Simulation summary

With DFT (r2SCAN), we obtain for MgZn3S2Te2 [C2] (+1.6% uniaxial strain along [100]) a minimum optical phonon frequency ω_min at the Γ point (imaginary modes negative) of 69.29 1/cm.
Calculations on HfZrSi2 [Pmc21] with DFT (r2SCAN) yield a bulk modulus K of 154 GPa.
Calculations on CdPbGeO4 [Pmc21] (+1.6% biaxial strain in the (100) plane) with DFT-LDA yield a calculated band gap of 0.00 eV.
With r²SCAN+U, we obtain for Mn2SnO6 [P-31m] a bulk modulus K of 226 GPa.
Calculations on holes in IrSbS [Pca21] with HSE06+SOC yield a Seebeck coefficient at 300 K and a carrier concentration of 1e+18 cm⁻³ of 617 uV/K, a Seebeck coefficient at 300 K and a carrier concentration of 1e+19 cm⁻³ of 420 uV/K, a Seebeck coefficient at 300 K and a carrier concentration of 1e+20 cm⁻³ of 235 uV/K and a Seebeck coefficient at 300 K and a carrier concentration of 1e+21 cm⁻³ of 86 uV/K.
With DFT (r2SCAN), we obtain for Mg4Ni [Ibam] a Ni 3d partial density of states at the Fermi level per eV per Ni atom of 0.35.
Calculations on SiGeCl4 [Pmn21] with HSE06+D3 yield a calculated band gap of 2.88 eV.
Calculations on sillenite Bi25FeO40 [P23] with r²SCAN+U yield a formation energy relative to the convex hull of 12 meV per atom, a density ρ of 9.12 g/cm^3 and a formation energy E_f calculated with spin–orbit coupling (SOC) of -1.198 eV/atom.
Calculations on InAs0.1875P0.8125/In0.875Ga0.125P on InP(001) with HSE06+SOC yield a CBO (In0.875Ga0.125P relative to InAs0.1875P0.8125) of 0.100 eV, a VBO (InAs0.1875P0.8125 relative to In0.875Ga0.125P) of 0.0789 eV, a calculated band gap E_g of InAs0.1875P0.8125 of 1.17 eV and a calculated band gap E_g of In0.875Ga0.125P of 1.35 eV.
With DFT (r2SCAN), we obtain for Li6Zn3(BO3)4 [P-1] an electron DOS effective mass of 0.58 m_0, a conduction band effective density of states N_c at 300 K of 1.1e+19 cm⁻³, an energy offset of the second conduction band from the first of 1.15 eV, a hole effective mass of 4.3 m_0, a valence-band density-of-states effective mass of 7.2 m_0 and a N_v at 300 K of 4.9e+20 cm⁻³.
Calculations on TiTaW3 [Cm] with DFT (r2SCAN) yield a bare plasma frequency ω_pl of 4.32 eV, a root mean square (RMS) electron velocity on the Fermi surface of 3.96 ×10⁵ m/s, a product of electrical resistivity ρ and carrier mean free path λ of 11.8 ×10⁻¹⁶ Ω m², a minimum unscreened plasma frequency of 4.17 eV, a largest principal plasma frequency of 4.50 eV and a ρ_0λ along the best axis of 11.2 ×10⁻¹⁶ Ω m².
Calculations on Ca2IrIn3 [P63/mmc] with DFT (r2SCAN) yield a principal component of the electric field gradient at the calcium site of 1.81 ×10²¹ V/m², an EFG asymmetry parameter η at the Ca site of 0.00, a magnitude of the Ca quadrupole coupling constant of 1.78 MHz, a Ca NQR frequency ν_NQR (highest line) of 0.382 MHz, a principal component of the electric field gradient at the indium site of -14.7 ×10²¹ V/m² and an EFG asymmetry parameter η at the In site of 0.20.
With hybrid DFT (HSE06), we obtain for Mo3Co3Al2 [R32] a density of states within about 0.2 eV of the Fermi energy of 0.623 states/eV per atom, a polycrystalline shear modulus in the Voigt-Reuss-Hill approximation of 52.58 GPa, a Young's modulus E in the Hill approximation of 146.2 GPa, a second-order elastic constant C11 of 297.7 GPa, a second-order elastic constant C12 of 222.0 GPa and a second-order elastic constant C13 of 156.9 GPa.
Calculations on In8AlGaP6As4 [C2] with DFT (PBEsol) yield a directionally averaged hole effective mass (harmonic mean) of 0.080 m_0.
With DFT (r2SCAN), we obtain for BaAl2SiS6 [P1] a formation energy relative to the convex hull of 0.0 meV per atom, a cohesive energy E_c of 4.60 eV/atom and a density ρ of 2.95 g/cm^3.
Calculations on half-Heusler ZrCoBi (at T = 600 K) with DFT (r2SCAN) yield a cubic force at classical thermal amplitudes (% of harmonic) of 18, a percent of heat-carrying phonon scattering due to four-phonon processes of 8 and a tunnelling contribution as a percentage of thermal conductivity of 1.
With DFT (r2SCAN), we obtain for VMoRh2 [P4/mmm] a V 3d partial density of states at the Fermi level per eV per V atom of 1.17, a Mo 4d partial density of states at the Fermi level per eV per Mo atom of 0.96 and a Rh 4d partial density of states at the Fermi level per eV per Rh atom of 0.42.
Calculations on a film of Pb3O4(100) on SrTiO3(110) with r²SCAN+rVV10 yield a work of separation (WoS) of 1.07 J/m², a d_min (film–substrate) of 1.97 Å and an interface dipole of 0.0904 eV.
Calculations on H_i in Li2La2Ge3 [Cmcm] with DFT (r2SCAN) yield a binding energy (BE) of one additional H atom of -0.14 eV, an excess volume of the cell with one added H atom over the pristine cell of 4.8 Å^3 and a ΔM_tot of the cell on adding one H atom of 0.00 μB.
Calculations on silver tellurate [Pbam] with DFT (r2SCAN) yield a L* of 46, an a* value of 4, a b* of 0.00 and a C* value in CIELAB color space of 4.
Calculations on Cs2NiMoSe4 [Fddd] with r²SCAN+rVV10 yield an electron effective mass along [100] of 1.7 m_0, a conduction-band effective mass along b of 3.4 m_0 and a c-axis electron effective mass of 4.7 m_0.
Calculations on Be2GeSiN4 [Pc] with DFT (r2SCAN) yield a total magnetic moment per atom of 0.00 μB/atom.
With hybrid DFT (HSE06), we obtain for a random alloy of MoSe1.943O0.057 [R3m] a conduction band edge near k = (0.33, 0.33, 0.25) relative to the VBM of 1.50 eV.
Calculations on C21H14N4 [P-1] with r²SCAN+rVV10 yield an average volume of carbon atoms by Bader partitioning of 9.8 Å^3, an average volume of hydrogen atoms by Bader partitioning of 6.6 Å^3 and an average volume of nitrogen atoms by Bader partitioning of 22.4 Å^3.